{"compound": "Magnéli phase O17Ti9", "method": "r2SCAN+U", "volume of the unit cell (Z = 2) [Å³]": 551.7}
{"compound": "C6H12S2", "space_group": "P-1, no. 2", "method": "HSE06+D3", "volume of the unit cell [Å³]": 407.4, "number of atoms in the cell": 40}
{"compound": "BaBrHO", "space_group": "P6_3mc, no. 186", "method": "LAK", "volume of the unit cell (Z = 2) [Å³]": 192.7}
{"compound": "CrF9Ti2", "space_group": "C2, no. 5", "method": "r2SCAN+U", "volume of the unit cell [Å³]": 355.7, "number of formula units Z": 2, "volume per atom [Å³]": 14.82}
{"compound": "GeO8Si3", "space_group": "Pmmm, no. 47", "method": "DFT-r2SCAN", "volume of the unit cell [Å³]": 98.01, "number of atoms in the cell": 12}
{"compound": "BaZnO2", "space_group": "P3121", "method": "PBE0", "volume of the unit cell (Z = 3) [Å³]": 201.7}
{"compound": "InS", "space_group": "Pnnm, no. 58", "method": "DFT-PBEsol", "volume of the unit cell (8 atoms) [Å³]": 184.8, "volume per atom [Å³]": 23.10}
{"compound": "Ag", "space_group": "Fm-3m, no. 225", "method": "EAM (force field)", "volume of the unit cell [Å³]": 68.40, "number of atoms in the cell": 4, "volume per atom [Å³]": 17.10}
{"compound": "CuGdLaO6Ti", "space_group": "P2_1, no. 4", "method": "DFT-HSE06", "volume of the unit cell (Z = 2) [Å³]": 241.6, "volume per atom [Å³]": 12.08}
{"compound": "GeH3Na", "space_group": "R3m, no. 160", "method": "DFT-r2SCAN", "volume of the unit cell (hexagonal axes) [Å³]": 221.4, "number of atoms in the cell": 15}
{"compound": "NiRuSi2", "space_group": "Pmn2_1, no. 31", "method": "DFT-PBE", "volume of the unit cell [Å³]": 104.0, "number of atoms in the cell": 8}
{"compound": "NaCl-type AmP", "method": "DFT-r2SCAN", "volume of the unit cell (Z = 4) [Å³]": 189.7}